Calculated properties

## Pb2CdNpO6 [P21/c]
DFT-r2SCAN results
sizes of spin moments (with spin-orbit coupling, Np): 0.91 μB

## Mo<sub>4</sub>GaSnC<sub>2</sub> [P-6m2]
DFT-r2SCAN results
mean Bader charge (Mo): 0.87 e
mean Bader charge (Ga): -0.30 e
mean Bader charge (Sn): -0.23 e
mean Bader charge (C): -1.49 e

## MgNbB4 [P6/mmm]
DFT-r2SCAN results
formation energy: -0.49 eV/atom

## Ga36AsN35 [P3m1]
DFT-r2SCAN results
density: 6.11 g/cm³
energy above competing phases: 41 meV/atom
cohesive energy: 4.39 eV/atom

## Ba2Ni7P4 [Pmn21]
DFT-r2SCAN results
nearest neighbours (Ni–P): 2.16 Å
nearest neighbours (Ba–P): 3.19 Å

## CsKI2 [R-3m]
DFT-HSE06 results
calculated least direct gap: 4.94 eV
calculated band gap with spin-orbit coupling: 4.60 eV
calculated least direct gap with spin-orbit coupling: 4.60 eV

## Ti5Mn4Co [P4/mmm], neutral Co vacancy, 40-atom cell, from the pure elements
MACE-MPA-0 (machine-learned potential) results
formation energy: 1.89 eV

## ZrPdPtZn [F-43m]
DFT-r2SCAN results
mean Bader basin volume (Zr): 12.4 Å³
mean Bader basin volume (Pd): 18.4 Å³
mean Bader basin volume (Pt): 22.2 Å³
mean Bader basin volume (Zn): 12.5 Å³

## CaBiO<sub>3</sub> [C2/c]
DFT-HSE06 results
calculated band gap: 1.85 eV

## NaLuSO [Fdd2]
DFT-PBEsol results
remark: doubtful: the cell's symmetry or starting geometry may have kept it from a lower structure
energy of mixing from NaLuO2 and NaLuS2 in the I41/amd structure: 188.6 meV/atom

## LiRuBi<sub>2</sub>O<sub>6</sub> [R3]
DFT-r2SCAN results
remark: not the ground state
elastic constant C44: 35.82 GPa
largest spin moment on one atom: 1.685 μB
Poisson's ratio (Hill average): 0.298
longitudinal speed of sound in a polycrystal: 3.875 km/s
transverse speed of sound in a polycrystal: 2.077 km/s
elastic Debye temperature: 297.0 K

## Co<sub>3</sub>Pt<sub>2</sub> [P-3m1], (0001) plane strained biaxially by +1.5%
SOGGA11 results
magnetic moment: 1.11 μB/atom

## Ta2VO6 [P42/mnm], neutral O vacancy, site 4f at 0.31 0.31 0, O-rich
r2SCAN+U results
formation energy: 6.88 eV

## Ba2Cu3F12 [P-1]
DFT-r2SCAN results
elastic constant (C11): 95.3 GPa
elastic constant (C12): 51.5 GPa
elastic constant (C13): 45.6 GPa
elastic constant (C22): 119 GPa
elastic constant (C23): 47.3 GPa
elastic constant (C33): 78.0 GPa

## BaIn<sub>2</sub> [P6/mmm]
SG4 results
bulk modulus: 30 GPa

## Pm-3m TmAu(100) grown on C2/m As<sub>2</sub>Te<sub>3</sub>(201)
r2SCAN+rVV10 results
remark: this method failed a lab check: work of separation
work of separation: 2.72 J/m²

## ordered Ni<sub>5</sub>Sn<sub>0.5</sub>Si<sub>0.5</sub> [C2/m]
DFT-r2SCAN results
magnetic moment: 0.34 μB/atom

## γ-InSe [R3m], Se 3d core level, reference: 2H-NbSe2, in space group 194
DFT-r2SCAN results
binding energy from the valence band top: 53.82 eV
binding energy shift: 0.72 eV
initial state part of the shift: 0.23 eV
screening part of the shift: 0.49 eV

## Mg<sub>2</sub>Hf<sub>2</sub>GeO<sub>8</sub> [C2]
DFT-PBEsol results
formation energy: -2.76 eV/atom

## Zn<sub>2</sub>SnGeN<sub>4</sub> [I-4], +1% [001] uniaxial strain, lateral dimensions fixed
PBEsol0+SOC results
calculated smallest direct gap: 2.561 eV

## iron(II) hydrazinium sulfate (Fe(N<sub>2</sub>H<sub>5</sub>)<sub>2</sub>(SO<sub>4</sub>)<sub>2</sub>) [P-1]
r2SCAN+U+rVV10 results
largest spin moment within a sphere: 3.49 μB

## HfZr<sub>2</sub>Si<sub>2</sub> [P4/mbm], (110)-oriented surface, top layer Si, then Zr<sub>2</sub>Si<sub>2</sub>
DFT-r2SCAN results
work function: 4.52 eV

## CaMoF5 [P21/c]
DFT-HSE06 results
sizes of the largest moments within atomic spheres (Mo): 1.69 μB

## junction between Si<sub>1−x</sub>Ge<sub>x</sub> (x = 0.46875) and Si<sub>1−x</sub>Sn<sub>x</sub> (x = 0.03125), coherently strained to (001)-oriented Si<sub>0.5</sub>Ge<sub>0.5</sub>
HSE06 + spin-orbit coupling results
electron barrier from the first layer into the second: -0.337 eV
hole barrier from the first layer into the second: 0.205 eV
calculated first layer's gap: 0.955 eV
calculated second layer's gap: 0.824 eV

## TbTaO4 [C2/c]
DFT-r2SCAN results
hole Frohlich coupling: 3.97
hole polaron binding: 282 meV
mean longitudinal polar phonon: 67 meV

## SrLaSn [P6<sub>3</sub>/mmc]
DFT-r2SCAN results
interband ε2 (0.5 eV): 18
interband ε2 (0.75 eV): 14
interband ε2 (1 eV): 13
interband ε2 (1.25 eV): 12
interband ε2 (1.5 eV): 12
interband ε2 (2 eV): 21

## TlPb<sub>2</sub>MnCl<sub>8</sub> [P2/m]
r2SCAN+U+rVV10 results
magnetic moment: 0.00 μB/atom

## Ca<sub>2</sub>Ir<sub>2</sub>O<sub>7</sub> [Fd-3m]
DFT-r2SCAN results
largest atomic moment: 0.19 μB
magnetisation: 0.08 T
size of the spin polarisation at Fermi level: 51 %
lead of parallel spins over the best other order: 4 meV per magnetic atom

## AgW<sub>3</sub>O<sub>9</sub>F [Cc]
DFT-r2SCAN results
calculated least direct gap: 1.84 eV
calculated band gap with spin-orbit coupling: 1.62 eV

## magnesium aluminum oxide spinel, (100)-oriented surface
DFT-r2SCAN results
surface semilocal electron affinity: 0.43 eV
surface semilocal ionisation energy: 6.65 eV

## La<sub>2</sub>Cu<sub>3</sub>ZnAl<sub>4</sub> [P-4m2]
DFT-r2SCAN results
shear modulus: 45.5 GPa
Young's modulus: 116 GPa
Poisson ratio: 0.28
density: 5.61 g/cm³
hydrostatic bulk modulus: 86.9 GPa
universal anisotropy index: 0.49

## sodium cadmium sulfate (Na<sub>2</sub>Cd(SO<sub>4</sub>)<sub>2</sub>) [C2/c], mobile electrons
r2SCAN + spin-orbit coupling results
Seebeck coefficient at 900 K (doping 1e+18 per cm³): -566 μV/K
Seebeck coefficient at 900 K (doping 1e+19 per cm³): -368 μV/K
Seebeck coefficient at 900 K (doping 1e+20 per cm³): -182 μV/K